r2SCAN+rVV10 run on Pm-3m TmAu(110) on P21/c As2Se3(010) (remark: this method failed a lab check: work of separation) finished: interfacial work of separation = 1.74 J/m²
r2SCAN run on Sc2AgGa9 (P4/mmm) finished: Ga 4p electron count per atom (filled states) = 2.0, normalized first moment of the occupied Ga 4p projected density of states about EF = -4.14 eV
PET-OMat-S (machine-learned potential) run on zinc blende cadmium sulfide (F-43m), uniaxial strain ε = +0.8% along [111] finished: E(ε) − E(0) = 0.369 meV/atom, uniaxial stress (tension positive) = 0.555 GPa
r2SCAN+U run on Cu1 F9 Pd2 Rb3 (C2/m) finished: magnetization M = 0.00 μB per atom
r2SCAN run on Bi2 Mg1 O6 Rh1 (P21/c) finished: ratio of bulk modulus to shear modulus = 1.66, speed of sound (longitudinal) = 4.74 km/s, shear sound velocity = 2.74 km/s, average sound speed v_avg = 3.04 km/s, Debye temperature TD = 393 K, κ_min = 1.1 W/m-K
r2SCAN+rVV10 run on Ge1 Hg1 Te1 (P3m1) finished: Fermi-level density of states g(EF) in the presence of SOC = 0.24 per eV per atom
r2SCAN+rVV10 run on Ge1 S1 Sn1 Te1 (R3m) finished: magnetization M = 0.00 μB per atom
r2SCAN run on Se4 Si1 Zn2 (I-42m) finished: C11 = 66.4 GPa, C12 = 22.1 GPa, C13 = 37.2 GPa, C33 = 63.8 GPa, C44 = 38.2 GPa, C66 = 27.1 GPa